Q: What does r²SCAN give for the (101) surface of Nb3P (I-4) (ending in P over Nb)?
A: The work function is 4.19 eV.

Q: What does r²SCAN give for the (100) surface of Mg10Ir19B16 (I-43m) (ending in half a plane of B over 2 B and 2 Ir)?
A: The work function is 4.71 eV.

Q: What does HISS give for the (10-10) facet of CoGeMn (P63/mmc) (3.5 Å film) (remark: doubtful)?
A: The work function is 4.60 eV.

Task: estimate the DFT-LDA result for a (11-20)-cut slab of Rh2SrZn (about 11 Å thick (on the ordered crystal's own axes)).
Answer: work function 3.48 eV

Task: estimate the HSE result for the (100) facet of PdTa8 (I4/mmm) (19.3 Å film).
Answer: work function 3.82 eV

Task: estimate the r²SCAN+rVV10 result for the (01-15) facet of MgZr2 (R-3m).
Answer: work function 3.71 eV

Q: What does r²SCAN give for the (0001) facet of AgHoPb (P63mc) (outermost layer a half-occupied layer of Ho, subsurface Ag)?
A: The work function is 2.63 eV.

Task: estimate the vdW-DF3-opt1 result for the (11-20) facet of Cu2Ga2MgSc (P-3m1) (6.4 Å film).
Answer: work function 4.47 eV

Q: What does GGA-PBEsol give for the (100) surface of Ca5LaN4 (C2/m) (7.6 Å film)?
A: The work function is 3.13 eV.

Q: What does r²SCAN give for the (10-11) facet of Co2Ir3 (R-3m)?
A: The work function is 5.18 eV.

Task: estimate the r²SCAN result for the (102) facet of IrO4Sr (Pbcm) (outermost layer O, subsurface O and O).
Answer: work function 5.28 eV

Q: What does r²SCAN give for the (0001) surface of NaNi2Ge (P63/mmc) (no spin)?
A: The work function is 1.83 eV.

Task: estimate the r²SCAN result for the (111) surface of NiCu2Zn (P4/mmm) (ending in NiCu2Zn over NiCu2Zn).
Answer: work function 4.84 eV

Task: estimate the r²SCAN result for the (0001) facet of Al3HfRh4 (R-3m) (outermost layer a half-occupied layer of Rh, subsurface Al, Rh, Al, Rh and Hf).
Answer: work function 4.86 eV

Task: estimate the GGA-PBEsol result for the (310) surface of BiPt3O4 (Pm-3n).
Answer: work function 4.64 eV

Q: What does HSE give for the (10-10) facet of CuHf2Zn6 (P-3m1) (9.2 Å film)?
A: The work function is 3.89 eV.